DFT results

## Ta3Nb3In2 [I4mm]
PBEsol+DMFT results
electronic specific heat coefficient: 11.560 mJ/(mol K²)

## Pd2SrZr(1 1 0) surface [P4/mmm], 4.8 Å thick layer
PBEsol+DMFT results
electronic specific heat coefficient: 6.568 mJ/(mol K²)

## Co2Ga2Ge [P-3m1], +2% (0001) biaxial strain
PBEsol+DMFT results
electronic specific heat coefficient: 10.845 mJ/(mol K²)

## Fe8Ir [I4/mmm]
PBEsol+DMFT results
electronic specific heat coefficient: 64.737 mJ/(mol K²)

## MoNb2P4Ta [Pmm2]
PBEsol+DMFT results
electronic specific heat coefficient: 7.368 mJ/(mol K²)

## Cr6CoRh [P-4m2]
PBEsol+DMFT results
electronic specific heat coefficient: 46.904 mJ/(mol K²)

## AgCo7 [P4/mmm]
PBEsol+DMFT results
electronic specific heat coefficient: 142.16 mJ/(mol K²)

## Al6Co6Ti [Immm], -1% (001) biaxial strain
PBEsol+DMFT results
electronic specific heat coefficient: 56.99 mJ/(mol K²)